First-principles data

compound & symmetry & system & theory & remark & result \\
\hline
monoclinic YBiO$_4$ & No. 14 & conduction-band electrons & r²SCAN+SOC & - & thermoelectric power at 900 K and a carrier density of 1e+18 cm⁻³ -545 μV/K; thermoelectric power at 900 K and a carrier density of 1e+19 cm⁻³ -349 μV/K; thermoelectric power at 900 K and a carrier density of 1e+20 cm⁻³ -170 μV/K; thermoelectric power at 900 K and a carrier density of 1e+21 cm⁻³ -60 μV/K \\
RbCu3S2 & C2/m & electrons & r²SCAN+SOC & The undoped crystal's own electrons and holes change the coefficient by 10 μV/K or more up to 10¹⁸ per cm³ at 900 K, and the second set's often at heavier doping and lower temperature too. Those values hang on the gap, and on giving electrons and holes the same relaxation time. r2SCAN usually makes a gap too narrow. HSE06 gives these bands a gap of 1.54 eV & thermoelectric power at 900 K and a carrier density of 1e+18 cm⁻³ -357 μV/K; thermoelectric power at 900 K and a carrier density of 1e+19 cm⁻³ -297 μV/K; thermoelectric power at 900 K and a carrier density of 1e+20 cm⁻³ -137 μV/K \\
AgVF6 & C2/m & electrons & r²SCAN+SOC & The undoped crystal's own electrons and holes change the coefficient by 10 μV/K or more up to 10¹⁸ per cm³ at 600 K and up to 10²⁰ at 900 K, and the second set's often at heavier doping and lower temperature too. Those values, of which some even have their sign reversed, hang on the gap, and on giving electrons and holes the same relaxation time. r2SCAN usually makes a gap too narrow. HSE06 gives these bands a gap of 2.10 eV; The electrons are so heavy that they may hop rather than move in bands, which the calculation assumes & thermoelectric power at 900 K and a carrier density of 1e+18 cm⁻³ 505 μV/K; thermoelectric power at 900 K and a carrier density of 1e+19 cm⁻³ 180 μV/K; thermoelectric power at 900 K and a carrier density of 1e+20 cm⁻³ -469 μV/K; thermoelectric power at 900 K and a carrier density of 1e+21 cm⁻³ -302 μV/K \\
monoclinic Sr$_2$MgTeO$_6$ & No. 12 & valence-band holes & r²SCAN+SOC & - & thermoelectric power at 900 K and a carrier density of 1e+18 cm⁻³ 837 μV/K; thermoelectric power at 900 K and a carrier density of 1e+19 cm⁻³ 638 μV/K; thermoelectric power at 900 K and a carrier density of 1e+20 cm⁻³ 440 μV/K; thermoelectric power at 900 K and a carrier density of 1e+21 cm⁻³ 244 μV/K \\
zinc-blende CdSe & F-43m & electrons & HSE06+SOC & - & thermoelectric power at 900 K and a carrier density of 1e+18 cm⁻³ -364 μV/K; thermoelectric power at 900 K and a carrier density of 1e+19 cm⁻³ -180 μV/K \\
tetragonal Ca$_2$ZnN$_2$ & No. 139 & conduction-band electrons & HSE06+SOC & - & thermoelectric power at 900 K and a carrier density of 1e+18 cm⁻³ -759 μV/K; thermoelectric power at 900 K and a carrier density of 1e+19 cm⁻³ -561 μV/K; thermoelectric power at 900 K and a carrier density of 1e+20 cm⁻³ -362 μV/K; thermoelectric power at 900 K and a carrier density of 1e+21 cm⁻³ -167 μV/K \\
calciotantite (CaTa$_4$O$_{11}$) & - & conduction-band electrons & HSE06+SOC & - & thermoelectric power at 900 K and a carrier density of 1e+18 cm⁻³ -789 μV/K; thermoelectric power at 900 K and a carrier density of 1e+19 cm⁻³ -591 μV/K; thermoelectric power at 900 K and a carrier density of 1e+20 cm⁻³ -393 μV/K; thermoelectric power at 900 K and a carrier density of 1e+21 cm⁻³ -202 μV/K \\
orthorhombic CaTi$_2$O$_5$ & No. 55 & valence-band holes & r²SCAN+SOC & - & thermoelectric power at 900 K and a carrier density of 1e+18 cm⁻³ 850 μV/K; thermoelectric power at 900 K and a carrier density of 1e+19 cm⁻³ 652 μV/K; thermoelectric power at 900 K and a carrier density of 1e+20 cm⁻³ 454 μV/K; thermoelectric power at 900 K and a carrier density of 1e+21 cm⁻³ 254 μV/K \\
monoclinic AsPO$_5$ & No. 15 & conduction-band electrons & HSE06+SOC & - & thermoelectric power at 900 K and a carrier density of 1e+18 cm⁻³ -610 μV/K; thermoelectric power at 900 K and a carrier density of 1e+19 cm⁻³ -412 μV/K; thermoelectric power at 900 K and a carrier density of 1e+20 cm⁻³ -223 μV/K; thermoelectric power at 900 K and a carrier density of 1e+21 cm⁻³ -85 μV/K \\
CaZnSi$_2$O$_6$ clinopyroxene & - & conduction-band electrons & HSE06+SOC & - & thermoelectric power at 900 K and a carrier density of 1e+18 cm⁻³ -523 μV/K; thermoelectric power at 900 K and a carrier density of 1e+19 cm⁻³ -327 μV/K; thermoelectric power at 900 K and a carrier density of 1e+20 cm⁻³ -146 μV/K \\
AgInF4 & P21/c & holes & HSE06+SOC & - & thermoelectric power at 900 K and a carrier density of 1e+18 cm⁻³ 799 μV/K; thermoelectric power at 900 K and a carrier density of 1e+19 cm⁻³ 601 μV/K; thermoelectric power at 900 K and a carrier density of 1e+20 cm⁻³ 402 μV/K; thermoelectric power at 900 K and a carrier density of 1e+21 cm⁻³ 203 μV/K \\
trigonal BaSr$_2$O$_3$ & No. 164 & conduction-band electrons & r²SCAN+SOC & - & thermoelectric power at 900 K and a carrier density of 1e+18 cm⁻³ -668 μV/K; thermoelectric power at 900 K and a carrier density of 1e+19 cm⁻³ -470 μV/K; thermoelectric power at 900 K and a carrier density of 1e+20 cm⁻³ -275 μV/K; thermoelectric power at 900 K and a carrier density of 1e+21 cm⁻³ -105 μV/K \\
triclinic BaY$_2$Si$_2$O$_7$F$_2$ & No. 2 & valence-band holes & r²SCAN+SOC & The holes are so heavy that they may hop rather than move in bands, which the calculation assumes & thermoelectric power at 900 K and a carrier density of 1e+18 cm⁻³ 760 μV/K; thermoelectric power at 900 K and a carrier density of 1e+19 cm⁻³ 561 μV/K; thermoelectric power at 900 K and a carrier density of 1e+20 cm⁻³ 362 μV/K; thermoelectric power at 900 K and a carrier density of 1e+21 cm⁻³ 159 μV/K \\
orthorhombic ordered Mg$_{0.5}$Zn$_{0.5}$Se & No. 31 & conduction-band electrons & r²SCAN+SOC & - & thermoelectric power at 900 K and a carrier density of 1e+18 cm⁻³ -420 μV/K; thermoelectric power at 900 K and a carrier density of 1e+19 cm⁻³ -229 μV/K; thermoelectric power at 900 K and a carrier density of 1e+20 cm⁻³ -83 μV/K \\
orthorhombic MgTiN$_2$ & No. 62 & valence-band holes & r²SCAN+SOC & The undoped crystal's own electrons and holes change the coefficient by 10 μV/K or more up to 10¹⁸ per cm³ at 900 K, and the second set's often at heavier doping and lower temperature too. Those values hang on the gap, and on giving electrons and holes the same relaxation time. r2SCAN usually makes a gap too narrow. HSE06 gives these bands a gap of 1.65 eV & thermoelectric power at 900 K and a carrier density of 1e+18 cm⁻³ 507 μV/K; thermoelectric power at 900 K and a carrier density of 1e+19 cm⁻³ 351 μV/K; thermoelectric power at 900 K and a carrier density of 1e+20 cm⁻³ 169 μV/K \\
orthorhombic ordered GeTe$_{0.25}$Se$_{0.75}$ & No. 31 & conduction-band electrons & r²SCAN+SOC & The undoped crystal's own electrons and holes change the coefficient by 10 μV/K or more up to 10¹⁸ per cm³ at 600 K and up to 10¹⁹ at 900 K, and the second set's often at heavier doping and lower temperature too. Those values, of which some even have their sign reversed, hang on the gap, and on giving electrons and holes the same relaxation time. r2SCAN usually makes a gap too narrow. HSE06 gives these bands a gap of 0.81 eV & thermoelectric power at 900 K and a carrier density of 1e+18 cm⁻³ 25 μV/K; thermoelectric power at 900 K and a carrier density of 1e+19 cm⁻³ -374 μV/K; thermoelectric power at 900 K and a carrier density of 1e+20 cm⁻³ -292 μV/K; thermoelectric power at 900 K and a carrier density of 1e+21 cm⁻³ -146 μV/K \\
monoclinic bismuth diselenide & No. 12 & valence-band holes & r²SCAN+SOC & The undoped crystal's own electrons and holes change the coefficient by 10 μV/K or more up to 10¹⁹ per cm³ at 600 K and up to 10²⁰ at 900 K, and the second set's often at heavier doping and lower temperature too. Those values, of which some even have their sign reversed, hang on the gap, and on giving electrons and holes the same relaxation time. r2SCAN usually makes a gap too narrow. HSE06 gives these bands a gap of 0.45 eV & thermoelectric power at 900 K and a carrier density of 1e+18 cm⁻³ -28 μV/K; thermoelectric power at 900 K and a carrier density of 1e+19 cm⁻³ 79 μV/K; thermoelectric power at 900 K and a carrier density of 1e+20 cm⁻³ 290 μV/K; thermoelectric power at 900 K and a carrier density of 1e+21 cm⁻³ 138 μV/K \\
Rb2Pd3S4 & Fmmm & holes & r²SCAN+SOC & The undoped crystal's own electrons and holes change the coefficient by 10 μV/K or more up to 10¹⁸ per cm³ at 900 K, and the second set's often at heavier doping and lower temperature too. Those values hang on the gap, and on giving electrons and holes the same relaxation time. r2SCAN usually makes a gap too narrow. HSE06 gives these bands a gap of 2.20 eV & thermoelectric power at 900 K and a carrier density of 1e+18 cm⁻³ 539 μV/K; thermoelectric power at 900 K and a carrier density of 1e+19 cm⁻³ 611 μV/K; thermoelectric power at 900 K and a carrier density of 1e+20 cm⁻³ 416 μV/K; thermoelectric power at 900 K and a carrier density of 1e+21 cm⁻³ 222 μV/K \\
orthorhombic Na$_2$AuBi & No. 63 & conduction-band electrons & r²SCAN+SOC & The undoped crystal's own electrons and holes change the coefficient by 10 μV/K or more up to 10¹⁸ per cm³ at 300 K, up to 10¹⁹ at 600 K and up to 10²⁰ at 900 K, and the second set's often at heavier doping and lower temperature too. Those values hang on the gap, and on giving electrons and holes the same relaxation time. r2SCAN usually makes a gap too narrow. HSE06 gives these bands a gap of 0.39 eV & thermoelectric power at 900 K and a carrier density of 1e+18 cm⁻³ -7 μV/K; thermoelectric power at 900 K and a carrier density of 1e+19 cm⁻³ -69 μV/K; thermoelectric power at 900 K and a carrier density of 1e+20 cm⁻³ -190 μV/K; thermoelectric power at 900 K and a carrier density of 1e+21 cm⁻³ -85 μV/K \\
melilite-type Na$_2$ZnV$_2$O$_7$ & - & conduction-band electrons & r²SCAN+SOC & The electrons are so heavy that they may hop rather than move in bands, which the calculation assumes & thermoelectric power at 900 K and a carrier density of 1e+18 cm⁻³ -846 μV/K; thermoelectric power at 900 K and a carrier density of 1e+19 cm⁻³ -648 μV/K; thermoelectric power at 900 K and a carrier density of 1e+20 cm⁻³ -449 μV/K; thermoelectric power at 900 K and a carrier density of 1e+21 cm⁻³ -248 μV/K \\
hexagonal lithium arsenide & No. 194 & conduction-band electrons & HSE06+SOC & - & thermoelectric power at 900 K and a carrier density of 1e+18 cm⁻³ -536 μV/K; thermoelectric power at 900 K and a carrier density of 1e+19 cm⁻³ -342 μV/K; thermoelectric power at 900 K and a carrier density of 1e+20 cm⁻³ -159 μV/K \\
monoclinic AgTeSe$_3$ & No. 12 & valence-band holes & r²SCAN+SOC & The undoped crystal's own electrons and holes change the coefficient by 10 μV/K or more up to 10²⁰ per cm³ at 300 K, up to 10²⁰ at 600 K and up to 10²¹ at 900 K, and the second set's often at heavier doping and lower temperature too. Those values, of which some even have their sign reversed, hang on the overlap, and on giving electrons and holes the same relaxation time. r2SCAN can close a real gap. HSE06 gives these bands a gap of 0.16 eV & thermoelectric power at 900 K and a carrier density of 1e+18 cm⁻³ -38 μV/K; thermoelectric power at 900 K and a carrier density of 1e+19 cm⁻³ -36 μV/K; thermoelectric power at 900 K and a carrier density of 1e+20 cm⁻³ -15 μV/K; thermoelectric power at 900 K and a carrier density of 1e+21 cm⁻³ 43 μV/K \\
orthorhombic ordered Mg$_{0.75}$Cd$_{0.25}$O & No. 31 & valence-band holes & HSE06+SOC & - & thermoelectric power at 900 K and a carrier density of 1e+18 cm⁻³ 842 μV/K; thermoelectric power at 900 K and a carrier density of 1e+19 cm⁻³ 644 μV/K; thermoelectric power at 900 K and a carrier density of 1e+20 cm⁻³ 445 μV/K; thermoelectric power at 900 K and a carrier density of 1e+21 cm⁻³ 248 μV/K \\
hexagonal sodium peroxide & No. 189 & conduction-band electrons & r²SCAN+SOC & - & thermoelectric power at 900 K and a carrier density of 1e+18 cm⁻³ -626 μV/K; thermoelectric power at 900 K and a carrier density of 1e+19 cm⁻³ -428 μV/K; thermoelectric power at 900 K and a carrier density of 1e+20 cm⁻³ -237 μV/K; thermoelectric power at 900 K and a carrier density of 1e+21 cm⁻³ -94 μV/K \\
Sr3Mo2N6 & Imm2 & holes & r²SCAN+SOC & The undoped crystal's own electrons and holes change the coefficient by 10 μV/K or more up to 10¹⁸ per cm³ at 900 K, and the second set's often at heavier doping and lower temperature too. Those values hang on the gap, and on giving electrons and holes the same relaxation time. r2SCAN usually makes a gap too narrow. HSE06 gives these bands a gap of 2.00 eV & thermoelectric power at 900 K and a carrier density of 1e+18 cm⁻³ 754 μV/K; thermoelectric power at 900 K and a carrier density of 1e+19 cm⁻³ 571 μV/K; thermoelectric power at 900 K and a carrier density of 1e+20 cm⁻³ 373 μV/K; thermoelectric power at 900 K and a carrier density of 1e+21 cm⁻³ 181 μV/K \\
trigonal GeAs$_4$Se$_7$ & No. 164 & conduction-band electrons & HSE06+SOC & - & thermoelectric power at 900 K and a carrier density of 1e+18 cm⁻³ -225 μV/K; thermoelectric power at 900 K and a carrier density of 1e+19 cm⁻³ -304 μV/K; thermoelectric power at 900 K and a carrier density of 1e+20 cm⁻³ -183 μV/K; thermoelectric power at 900 K and a carrier density of 1e+21 cm⁻³ -123 μV/K \\
Bi(HSeO3)(SeO3) & Cmc21 & electrons & r²SCAN+SOC & - & thermoelectric power at 900 K and a carrier density of 1e+18 cm⁻³ -691 μV/K; thermoelectric power at 900 K and a carrier density of 1e+19 cm⁻³ -492 μV/K; thermoelectric power at 900 K and a carrier density of 1e+20 cm⁻³ -297 μV/K; thermoelectric power at 900 K and a carrier density of 1e+21 cm⁻³ -119 μV/K \\
LiCa3SbO6 & R-3c & holes & HSE06+SOC & - & thermoelectric power at 900 K and a carrier density of 1e+18 cm⁻³ 868 μV/K; thermoelectric power at 900 K and a carrier density of 1e+19 cm⁻³ 670 μV/K; thermoelectric power at 900 K and a carrier density of 1e+20 cm⁻³ 472 μV/K; thermoelectric power at 900 K and a carrier density of 1e+21 cm⁻³ 274 μV/K \\
triclinic Ca$_2$ZrTiGe$_2$O$_{10}$ & No. 2 & conduction-band electrons & r²SCAN+SOC & - & thermoelectric power at 900 K and a carrier density of 1e+18 cm⁻³ -781 μV/K; thermoelectric power at 900 K and a carrier density of 1e+19 cm⁻³ -582 μV/K; thermoelectric power at 900 K and a carrier density of 1e+20 cm⁻³ -384 μV/K; thermoelectric power at 900 K and a carrier density of 1e+21 cm⁻³ -182 μV/K \\
rhombohedral CdPtF$_6$ & No. 148 & valence-band holes & r²SCAN+SOC & The holes are so heavy that they may hop rather than move in bands, which the calculation assumes & thermoelectric power at 900 K and a carrier density of 1e+18 cm⁻³ 846 μV/K; thermoelectric power at 900 K and a carrier density of 1e+19 cm⁻³ 648 μV/K; thermoelectric power at 900 K and a carrier density of 1e+20 cm⁻³ 449 μV/K; thermoelectric power at 900 K and a carrier density of 1e+21 cm⁻³ 246 μV/K \\
YAgZnF6 & P-31c & holes & r²SCAN+SOC & The holes are so heavy that they may hop rather than move in bands, which the calculation assumes & thermoelectric power at 900 K and a carrier density of 1e+18 cm⁻³ 869 μV/K; thermoelectric power at 900 K and a carrier density of 1e+19 cm⁻³ 670 μV/K; thermoelectric power at 900 K and a carrier density of 1e+20 cm⁻³ 472 μV/K; thermoelectric power at 900 K and a carrier density of 1e+21 cm⁻³ 272 μV/K \\
MgGa2TiO6 & R3 & electrons & HSE06+SOC & - & thermoelectric power at 900 K and a carrier density of 1e+18 cm⁻³ -876 μV/K; thermoelectric power at 900 K and a carrier density of 1e+19 cm⁻³ -678 μV/K; thermoelectric power at 900 K and a carrier density of 1e+20 cm⁻³ -480 μV/K; thermoelectric power at 900 K and a carrier density of 1e+21 cm⁻³ -281 μV/K \\